First-principles data

NbTi2Si3C6 [P3m1], substitutional In on the Ti site (site 1 of 2), 1 in 6
functional: DFT (PBEsol)
substitution energy: 2.26 eV

DyRh2Si2 [P4/nmm]
functional: r2SCAN meta-GGA
crystal density: 8.63 g/cm³
E_hull (compound itself excluded from the hull): 68 meV atom⁻¹
D(EF): 0.52 per eV per atom

Sr2CaF6 [Immm]
functional: r2SCAN+U ΔSCF, scaled to measurement
estimated energy of the first 4f–5d absorption band of Eu²⁺: 2.97 eV

Li2SnGeS4 [I-42m]
functional: DD-r2SCANH
calculated smallest direct gap: 2.688 eV

D019 MoCo3
functional: EAM (force field)
lowest optical phonon frequency at Γ (imaginary shown as negative): -85.06 cm^-1

La3Rh4Bi2Sb2 [P-3m1]
functional: r2SCAN meta-GGA
EFG tensor eigenvalue Vzz for Bi: -18.9 ×10²¹ V/m²
quadrupole asymmetry parameter for bismuth: 0.00
absolute value of eQV_zz/h at the bismuth nucleus: 193 MHz
max. NQR freq. (Bi): 32.2 MHz
EFG tensor eigenvalue Vzz for Sb: 8.43 ×10²¹ V/m²
quadrupole asymmetry parameter for antimony: 0.00

SrIrPdAl5 [Imm2]
functional: r2SCAN meta-GGA
color coordinate L*: 78
CIE a*: 5
CIE b*: 5
CIELAB chroma C*: 7

Y3PdSi2 [Pnma]
functional: r2SCAN meta-GGA
Y 4d orbital occupancy per atom: 2.0
barycentre of the filled part of the Y 4d band referenced to the Fermi energy: -2.16 eV
Pd 4d orbital occupancy per atom: 9.2
barycentre of the filled part of the Pd 4d band referenced to the Fermi energy: -3.95 eV
Si 3p orbital occupancy per atom: 3.3
barycentre of the filled part of the Si 3p band referenced to the Fermi energy: -2.22 eV

FrCmTe2 [R-3m]
functional: r2SCAN+rVV10
electron band mass: 0.53 m_e

Sc5IrPt4 [P4/mmm]
functional: BEEF-vdW
N(E) within ~0.2 eV of EF: 0.599 states/eV per atom

Y2Ru2Si2C [C2/m]
functional: r2SCAN meta-GGA
bulk elastic modulus: 138 GPa

AgRhF6 [P-1], (010) surface, ending in F over 2 F
functional: r2SCAN meta-GGA
μ_loc (topmost Rh atoms): 0.71 μB
μ_loc (topmost Ag atoms): 0.42 μB

C15b HfNi5
functional: r2SCAN meta-GGA
volume: 12.0 Å³/atom

PtTa2S6 [C2/m], 2D sheet, 1 layer
functional: rVV10
ΔEf: -0.87 eV per atom

La3Ga5SnO14 [P321], (10-10) facet, terminated by O over GaO, from the bulk band edges
functional: r2SCAN meta-GGA
surface ionization potential: 7.01 eV

SrZrNSF [P4/nmm]
functional: r2SCAN meta-GGA
crystal density: 4.18 g/cm³
E_hull (compound itself excluded from the hull): 35 meV atom⁻¹
atomisation energy per atom: 5.94 eV per atom